Compound	Theory	Remark	Insulator density [g/cm³]	Insulator's optical permittivity
4H-SiC–Y0.5Zr0.5O1.07N0.46 interface	r2SCAN meta-GGA	a learned potential made the glass	5.12	4.96